r²SCAN+U run on Cu2InIrO6 (#15) finished: formation enthalpy = -1.0 eV/atom
PBEsol run on MnIr4CuAl2 (#123) finished: formation enthalpy = -0.5 eV/atom
MACE-MPA-0 (machine-learned potential) run on Sc4Te4Se (#12) finished: formation enthalpy = -1.3 eV/atom
r2SCAN run on Ca5Au3 (#140) finished: formation enthalpy = -0.7 eV/atom
r2SCAN run on SrZrZn4 (P6/mmm) finished: formation enthalpy = -0.3 eV/atom
r2SCAN run on BaRu4B4 (#86) finished: formation enthalpy = -0.3 eV/atom
PBEsol run on Zr6Cr7 (#166) finished: formation enthalpy = 0.1 eV/atom
MACE-MPA-0 (machine-learned potential) run on Ba2IrCu (#38) finished: formation enthalpy = -0.1 eV/atom
r2SCAN run on NaPbPdF6 (#102) finished: formation enthalpy = -2.2 eV/atom
r2SCAN run on L12-ordered Fe3Pt finished: formation enthalpy = -0.2 eV/atom
r2SCAN run on ScWB4 (#71) finished: formation enthalpy = -0.7 eV/atom
r2SCAN run on Fe3GaN (#166) finished: formation enthalpy = -0.1 eV/atom